Calculated properties

CdI2, neutral I vacancy in a sheet, 36-atom cell | HSE06 | calculated largest spacing between adjacent energy levels near the Fermi level 3.302 eV | calculated energy gap between occupied and unoccupied states 0.000 eV
cubic rubidium nickel trifluoride [Pm-3m], lithium incorporated on the nickel sublattice, substituted fraction x = 1/6 | SOGGA11-X (remark: doubtful) | calculated largest spacing between adjacent energy levels near the Fermi level 3.667 eV
Ca3AsP2 [P-62m] | r2SCAN | calculated largest spacing between adjacent energy levels near the Fermi level 0.531 eV | calculated energy gap between occupied and unoccupied states 0.531 eV
Rb₃KCu₂P₂ [Pm] | evGW@r2SCAN | calculated largest spacing between adjacent energy levels near the Fermi level 2.017 eV | calculated energy gap between occupied and unoccupied states 2.017 eV
SrSnGeO₅ [C2/c] | HSE06 | calculated largest spacing between adjacent energy levels near the Fermi level 4.348 eV | calculated energy gap between occupied and unoccupied states 4.348 eV
Ga₈P₇As [Fmm2] | revPBE0 | calculated largest spacing between adjacent energy levels near the Fermi level 2.984 eV | calculated energy gap between occupied and unoccupied states 2.984 eV
InYAl₂N₄ [P3m1], neutral yttrium vacancy, +3% biaxial epitaxial strain on (0001) (ordered-phase indexing), 32-atom simulation cell | HSE06 (remark: doubtful) | calculated largest spacing between adjacent energy levels near the Fermi level 0.770 eV | total spin magnetic moment of the cell 3 μB
LiNbO3-type ZnGeO3 [R3c] | DD-r2SCANH | calculated largest spacing between adjacent energy levels near the Fermi level 4.716 eV | calculated energy gap between occupied and unoccupied states 4.716 eV